r2SCAN+rVV10 run on P63/mmc WSe2(0001) on Pm-3m CsBr(110) finished: ideal work of separation = 0.256 J/m2, shortest film–substrate distance = 3.64 Å, interface dipole potential = 0.205 eV
r2SCAN+rVV10 run on NaBr (100) on RbGeI3 (100) finished: ideal work of separation = 0.196 J/m2, shortest film–substrate distance = 3.04 Å, interface dipole potential = -0.446 eV
r2SCAN+rVV10 run on Rh2P (100) on fcc Co (100) finished: ideal work of separation = 4.69 J/m2, shortest film–substrate distance = 2.48 Å, ΔΦ (film relative to the substrate) = 0.199 eV
r2SCAN+rVV10 run on Na2S (110) on Na2Te (110), coincidence cell 3 finished: ideal work of separation = 0.394 J/m2, shortest film–substrate distance = 2.74 Å, interface dipole potential = -0.0804 eV
r2SCAN+rVV10 run on hexagonal GaN (10-10) on NdBO3 (101) finished: ideal work of separation = 1.17 J/m2, shortest film–substrate distance = 1.93 Å, interface dipole potential = 1.13 eV
r2SCAN+rVV10 run on FePd (100) on Pd3B (001) finished: ideal work of separation = 2.98 J/m2, shortest film–substrate distance = 2.06 Å, ΔΦ (film relative to the substrate) = -0.964 eV
r2SCAN+rVV10 run on Pnma SrRuO3(100) on Ia-3 Gd2O3(110) (remark: this method failed a lab check: work of separation) finished: ideal work of separation = 1.75 J/m2
r2SCAN+rVV10 run on Bi2TeO6 (010) on Na3AgO2 (001) finished: ideal work of separation = 0.84 J/m2, shortest film–substrate distance = 2.23 Å